DFT-r2SCAN gives tin-119 Mössbauer spectra of Ta6Mo5Sn (space group #71) a Sn IS vs. CaSnO3 or SnO2 of 1.36 mm/s, a ΔE_Q(Sn) of -0.26 mm/s, a principal EFG component V_zz at the Sn site of 2.99 ×10²¹ V/m² and a Sn-site field-gradient asymmetry parameter of 0.64.

DFT-HSE06 gives Zn4BeS5 (space group #119) a calculated band gap of 3.76 eV.

DFT-HSE06 gives FrCaPS4 (space group P21/m) a calculated band gap of 3.71 eV.

r²SCAN+rVV10 predicts that IrGeAs (space group #31) has a formation energy of -0.41 eV atom⁻¹.

r²SCAN+rVV10 with HSE06 band edges predicts that cubic InP (100) deposited on cubic PbS (100) has a valence band offset (InP relative to PbS) of -0.237 eV.

DFT-PBEsol gives HfTiRhAu3 (space group #99) (2/2 superlattice) a formation energy of -0.61 eV atom⁻¹.

DFT-PBEsol predicts that Sr3PdP4 (space group #71) (remark: without LO-TO splitting) has an ω_max(Γ) of 420 cm^-1.

DFT-HSE06 predicts that K2RuO3 (space group #176) has a calculated minimum direct band gap of 3.39 eV.

r²SCAN+rVV10 predicts that amorphous Si94Mg6 oxynitride with 73% N (remark: a learned potential made the glass) has an isochoric specific heat capacity from harmonic phonons at 100 K of 0.182 J/(g K), an isochoric specific heat capacity from harmonic phonons at 150 K of 0.335 J/(g K), an isochoric specific heat capacity from harmonic phonons at 200 K of 0.476 J/(g K), an isochoric specific heat capacity from harmonic phonons at 250 K of 0.599 J/(g K), an isochoric specific heat capacity from harmonic phonons at 300 K of 0.703 J/(g K) and an isochoric specific heat capacity from harmonic phonons at 400 K of 0.860 J/(g K).

DFT-r2SCAN predicts that Mn4N3 (space group #139) has a magnetization of 0.13 T and a spin polarization at E_F of 47 %.

DFT-r2SCAN predicts that SrCu2Al3 (space group #191) has a square root of the Fermi-surface average of v_F² of 8.56 10⁵ m/s, a plasma frequency ω_p along a of 5.32 eV, a plasma energy along the b direction of 5.32 eV and an ω_p,c of 5.28 eV.

r²SCAN+U predicts that LaMn3Ga4O12 (space group #204) has an rms vibrational amplitude of lanthanum along a single axis at T = 0 K of 0.031 Å, an rms vibrational amplitude of manganese along a single axis at T = 0 K of 0.041 Å, an rms vibrational amplitude of gallium along a single axis at T = 0 K of 0.035 Å and an rms vibrational amplitude of oxygen along a single axis at T = 0 K of 0.053 Å.

DFT-r2SCAN predicts that Mo2CoB2 (space group Immm) has an interband contribution to ε_2 at 0.5 eV of 59, an interband contribution to ε_2 at 0.75 eV of 51, an interband contribution to ε_2 at 1 eV of 42, an interband contribution to ε_2 at 1.25 eV of 33, an interband contribution to ε_2 at 1.5 eV of 34 and an interband contribution to ε_2 at 2 eV of 26.

DFT-r2SCAN predicts that Ca6N3HI2 (space group #164) has a shortest Ca–N bond length of 2.47 Å, a shortest Ca–H bond length of 2.70 Å and a shortest Ca–I bond length of 3.27 Å.

r²SCAN+rVV10 gives MnNb2S6 (space group #12) a shortest Mn–S bond length of 2.27 Å and a shortest Nb–S bond length of 2.49 Å.

r²SCAN with HSE06 band edges gives magnesium on the silicon site in olivine-type Mg2SiS4 (space group #62) (remark: further charges may be stable) an E_c − ε(2+/3+) of 3.78 eV, an ε(2-/-) − E_v of 1.41 eV and an E_c − ε(2-/-) of 2.62 eV.

DFT-r2SCAN gives LuPt (space group #62) a cell volume per atom of 20.7 A^3/atom.

r²SCAN+rVV10 with HSE06 band edges predicts that a face-centered cubic Rh (111)/rhombohedral InSe (0001) Schottky contact (remark: this method failed a lab check: a barrier's change between two metals on one substrate) has an n-type barrier height of 0.0892 eV and a p-type barrier height of 1.03 eV.

DFT-r2SCAN gives Sc5Pd6Ga (space group #71) a formation energy of -0.87 eV atom⁻¹.

optB86b-vdW+U gives NiO2 (space group #186) a softest optical mode frequency at q = 0 (negative if unstable) of 30.58 cm^-1.

DFT-r2SCAN gives Pd4Pt2B (space group #70) an interband contribution to ε_2 at 3 eV of 9.2 and an interband contribution to ε_2 at 5 eV of 5.8.

rev-vdW-DF2 gives MgPb2I6 (space group #12) (remark: doubtful) a harmonic mean of the directional hole effective masses of 1.234 m_0.

HSE06+D3 predicts that Bi15Po2O16Cl15 (space group #99) has a formation energy of -1.26 eV atom⁻¹.

DFT-r2SCAN gives Ba3CuPtO6 (space group #15) a size of the spin moment per copper atom with spin-orbit interaction included of 0.62 μ_B.

r²SCAN+rVV10 gives amorphous Zn46Sn26Ga17In11 oxide (remark: a learned potential made the glass) a density of 6.028 g/cm3, a Young's modulus of 108.832 GPa, an average cation coordination number of 4.867, a mean bond length ⟨d⟩ of 2.020 Å and a formation energy of -1.730 eV atom⁻¹.

r²SCAN with HSE06 band edges predicts that a substitutional arsenic impurity at the tin site in half-Heusler TaCoSn (space group #216) (Δμ at the growth limit of lowest defect ΔH_f) (remark: further charges may be stable) has a formation energy (charge +1, Fermi level at VBM) of -1.07 eV and a formation energy (charge 0, Fermi level at VBM) of 0.43 eV.

r²SCAN shifted to the HSE06 gap gives Au3SnP7 (space group #11) a 589 nm refractive index along an indicatrix axis inclined at 12° to a of 4.39, a refractive index along the b axis at 589 nm of 5.24 and a refractive index (589 nm, 31° from c) of 5.09.

r²SCAN+rVV10 predicts that C14H14N2S3 (space group P-1) has an E_above_hull of 211 meV/atom, an E_coh of 4.81 eV atom⁻¹ and a density of 1.48 g/cm3.

DFT-r2SCAN predicts that Mg5GaSn6 (space group #65) has a Ga 4s projected DOS at the Fermi level (states/eV per Ga atom) of 0.13, a Ga 4p projected DOS at the Fermi level (states/eV per Ga atom) of 0.25, a Sn 5s projected DOS at the Fermi level (states/eV per Sn atom) of 0.081 and a Sn 5p projected DOS at the Fermi level (states/eV per Sn atom) of 0.44.

r²SCAN+rVV10 predicts that NaTlWS4 (space group #11) has a VB1–VB2 splitting of 0.00 eV.

r²SCAN+rVV10 gives o-Zr3N4 (101)/tetragonal SnO2 (100) a separation work of 1.93 J m⁻², a shortest interatomic distance across the interface of 2.00 Å and an interface dipole potential step ΔV of -1.23 eV.

DFT-r2SCAN predicts that La3(TeO6)(BO3) (space group P63) has an rms vibrational amplitude of lanthanum along a single axis at T = 0 K of 0.033 Å, an rms vibrational amplitude of boron along a single axis at T = 0 K of 0.052 Å, an rms vibrational amplitude of tellurium along a single axis at T = 0 K of 0.029 Å and an rms vibrational amplitude of oxygen along a single axis at T = 0 K of 0.059 Å.